BiCs₄Pm₃S₈ [R-3m] was studied in r²SCAN+rVV10, where its energy separation between the two highest valence bands equals 0.27 eV.
Within DFT-r2SCAN, RbAgMoO4 [P21/m] is found to have an energy separation between the two highest valence bands of 0.00 eV.
Cs3RbTl2H6 [P-3m1] was studied in r²SCAN+rVV10, where its energy separation between the two highest valence bands equals 1.23 eV.
Within DFT-r2SCAN, Rb2Li2HfS4 [C2/m] is found to have an energy separation between the two highest valence bands of 0.07 eV.
Within r²SCAN+rVV10, Rb4Au2SbP [Amm2] is found to have an energy separation between the two highest valence bands of 0.68 eV.
C₁₈H₂₀N₂ [P2₁/c] was studied in r²SCAN+rVV10, where its energy separation between the two highest valence bands equals 0.00 eV.
Within r²SCAN+rVV10, Cs4Hg3Cl10 [I4/mmm] is found to have an energy separation between the two highest valence bands of 0.06 eV.
Within DFT-r2SCAN, F₈La₂Sn [C2/m] is found to have an energy separation between the two highest valence bands of 2.32 eV.
KTbP2O7·2H2O [P21/c] was studied in DFT-r2SCAN, where its energy separation between the two highest valence bands equals 0.00 eV.
Within r²SCAN+rVV10, NaLi2VSe4 [I-42m] is found to have an energy separation between the two highest valence bands of 0.22 eV.
Within DFT-r2SCAN, K2Cd(CO3)2 [R-3m] is found to have an energy separation between the two highest valence bands of 0.04 eV.
Li₃NdSe₆Y₂ [C2/m] was studied in DFT-r2SCAN, where its energy separation between the two highest valence bands equals 0.08 eV.
Within r²SCAN+rVV10, KSe₄TaTl₂ [I-42m] is found to have an energy separation between the two highest valence bands of 0.26 eV.
Within r²SCAN+rVV10, CaSc₂Te₄ [Imma] is found to have an energy separation between the two highest valence bands of 0.00 eV.
AsCa₄I₂Sb [P2/m] was studied in r²SCAN+rVV10, where its energy separation between the two highest valence bands equals 0.12 eV.
Within r²SCAN+rVV10, CdGa2I6 [R3] is found to have an energy separation between the two highest valence bands of 0.64 eV.
O₄PoSe [Ima2] was studied in DFT-r2SCAN, where its energy separation between the two highest valence bands equals 0.06 eV.
Within DFT-r2SCAN, PbFCl-type CaHCl [P4/nmm] is found to have an energy separation between the two highest valence bands of 0.48 eV.
AgBrGaI₃ [P1] was studied in r²SCAN+rVV10, where its energy separation between the two highest valence bands equals 0.01 eV.
K₃LiO₈Pb₃ [R-3m] was studied in DFT-r2SCAN, where its energy separation between the two highest valence bands equals 0.00 eV.
ordered CdTe₀.₂S₀.₈ [I-4m2] was studied in r²SCAN+rVV10, where its energy separation between the two highest valence bands equals 0.00 eV.
AlSeSi [R-3m] was studied in r²SCAN+rVV10, where its energy separation between the two highest valence bands equals 0.09 eV.
Li₃Mg₂O₆Sb [C2/m] was studied in DFT-r2SCAN, where its energy separation between the two highest valence bands equals 0.05 eV.
K3AgNp2O9 [P-3m1] was studied in DFT-r2SCAN, where its energy separation between the two highest valence bands equals 0.00 eV.
C₁₃H₁₄FNO₆ [P-1] was studied in r²SCAN+rVV10, where its energy separation between the two highest valence bands equals 0.13 eV.
Within r²SCAN+rVV10, ORbZn [Immm] is found to have an energy separation between the two highest valence bands of 1.04 eV.
C₁₈H₁₆Cl₂ [P-1] was studied in r²SCAN+rVV10, where its energy separation between the two highest valence bands equals 0.34 eV.
Na3MoO3N [Pmn21] was studied in DFT-r2SCAN, where its energy separation between the two highest valence bands equals 0.00 eV.
RbBCl3 [Pnnm] was studied in r²SCAN+rVV10, where its energy separation between the two highest valence bands equals 0.00 eV.
Ga₂H₈LiRb [R-3] was studied in DFT-r2SCAN, where its energy separation between the two highest valence bands equals 0.10 eV.
Within DFT-r2SCAN, Cs₂F₆LaRb [P2₁/c] is found to have an energy separation between the two highest valence bands of 0.00 eV.
BaF₈Lu₂ [C2/m] was studied in DFT-r2SCAN, where its energy separation between the two highest valence bands equals 0.07 eV.